Calculated properties

[r2SCAN with spin–orbit coupling] ScRhSi2 (Pnma, orthorhombic), electron carriers (remark: The undoped crystal's own electrons and holes change the coefficient by 10 μV/K or more up to 10²¹ per cm³ at 300 K, up to 10²¹ at 600 K and up to 10²¹ at 900 K, and the second set's often at heavier doping and lower temperature too. Those values, of which some even have their sign reversed, hang on the overlap, and on giving electrons and holes the same relaxation time. HSE06 gives these bands no gap): Seebeck coefficient at 300 K (doping 1e+18 per cm³) = 2 μV/K, Seebeck coefficient at 300 K (doping 1e+19 per cm³) = 2 μV/K, Seebeck coefficient at 300 K (doping 1e+20 per cm³) = 2 μV/K, Seebeck coefficient at 300 K (doping 1e+21 per cm³) = 9 μV/K